Calculated properties

crystal, symmetry, case, theory, remark, result
Al2 Ta1 Ti1, #123, -, r²SCAN, -, volume 16 Å³/atom
As2 Au1 Ba1, #63, -, r²SCAN+rVV10, -, N(EF) 0.37 per eV per atom
Mn2Pd3Cu2, C2/m, -, r²SCAN, -, elastic stiffness constant C46 2.8 GPa
Ag1 Ba3 O9 Ta2, #12, -, r²SCAN, has imaginary modes; without LO-TO splitting, maximum zone-center phonon frequency (no LO-TO splitting) 828 1/cm
Ca1 Cu6 La4 S10, #2, holes, HSE06 + spin-orbit coupling, -, Seebeck coefficient at 600 K and a carrier concentration of 1e+18 cm⁻³ 600 μV/K; Seebeck coefficient at 600 K and a carrier concentration of 1e+19 cm⁻³ 404 μV/K; Seebeck coefficient at 600 K and a carrier concentration of 1e+20 cm⁻³ 220 μV/K; Seebeck coefficient at 600 K and a carrier concentration of 1e+21 cm⁻³ 79 μV/K
Fe1 Hf2 Si2, #127, -, r²SCAN, -, "near-Fermi-level density of states (DOS, window half-width ≈ 0.2 eV) 0.620 states/eV per atom"
Au2 F8 Zn1, #14, Zn vacancy, r²SCAN with HSE06 band edges, further charges may be stable, zero-phonon line for electron capture in charge state -1 1.42 eV; structural relaxation energy after a defect of charge -1 captures an electron 0.60 eV; avg. phonon energy (e⁻ capture at q = -1) 61 meV; lower limit on the Huang–Rhys factor for electron capture by a center of charge -1 9.9; classical electron capture barrier for charge state -1 0.27 eV; PL band maximum ħω_max for radiative capture of a CBM electron in charge state -1 0.81 eV
La2 Ni2 Sn3, #63, -, r²SCAN, -, 5s-projected electron count per Sn site in the occupied bands 1.4; mean energy of the filled tin 5s states measured from the Fermi level -7.45 eV; 5p-projected electron count per Sn site in the occupied bands 2.8; mean energy of the filled tin 5p states measured from the Fermi level -2.43 eV
Ag1 C2 Li2 O6, #2, -, HSE, -, maximum absolute site-projected moment within Ag spheres 0.53 Bohr magnetons
Ag1 Ba1 Sb1 Se3(110) surface, #11, 11.3 Å film, optB86b-vdW, -, calculated smallest direct gap 1.195 eV
Au(001) on Ti-ended Ti2SC(0001) (211 MAX structure), -, -, r²SCAN+rVV10, -, "ideal work of separation (W_sep) 4.30 J/m2; effective work of adhesion min(W_sep, 2γ_metal) 2.79 J/m2; contact angle θ 0 degrees; separation between the metal and substrate slabs 2.17 Å"
Li3AlF6, Pna21, interstitial Al, HSE, -, (-2/-3) charge transition level above the VBM 10.21 eV; (-2/-3) charge transition level below the CBM 0.49 eV
Ni1 Pd6 Ta2, #136, -, r²SCAN, -, E_form -0.4 eV per atom
Ce5Cr2S12, C2/m, -, HSE, -, calculated energy band gap 0.4 eV
Bi2 O1 Sr4, #107, -, r²SCAN+rVV10, -, Pugh's ratio B/G 1.48; vl 3.55 km s⁻¹; transverse wave speed cT 2.12 km s⁻¹; average speed of sound 2.34 km s⁻¹; θ_Debye 222 K; κ_min 0.44 W/(m·K)
Ba2ZnBi2, Cmc21, -, r²SCAN+rVV10, -, Vzz(Zn) -1.84 ×10²¹ V/m²; ηQ(Zn) 0.59; size of the Zn NMR quadrupolar coupling CQ 5.44 MHz; highest ν_NQR(Zn) 1.54 MHz
Ge2 H4 O2 S1 Se1, #7, -, r²SCAN+D3(BJ)-ATM, -, hole effective mass mh* harmonically averaged over directions 1.044 m_e
SrCuPtGe2, I-4m2, -, GGA-PBEsol, -, volume 19 Å³/atom
Co2 Pd1(10-10) surface, #189, 15.5 Å film, HSEsol, -, calculated energy band gap 0.0 eV
C6 Ge5 W1, #21, -, r²SCAN, -, min. optical phonon freq. at Γ (imag. as negative) 141.8 1/cm
CaNiPd3O8, R-3m, -, r²SCAN+U, -, first moment of the normalized calcium partial phonon density of states 195 1/cm; first moment of the normalized nickel partial phonon density of states 216 1/cm; first moment of the normalized palladium partial phonon density of states 271 1/cm; first moment of the normalized oxygen partial phonon density of states 477 1/cm
C8H5NO3, #14, -, r²SCAN+rVV10, -, electron DOS effective mass 8.3 m_e; effective density of states for electrons at T = 300 K 6e+20 per cm³; spacing of the two lowest CBs 0.00 eV; hole eff. mass 5.4 m_e; hole DOS effective mass 6.3 m_e; valence-band effective DOS at 300 K 3.9e+20 per cm³
As2 O2 S1, #5, "+4.5% biaxial strain in the (001) plane, other dimensions held", DFT-LDA, -, electron effective mass m* 0.83 m_e
C1 K1 N1 O1, #160, -, HSE, -, calculated energy band gap 5.8 eV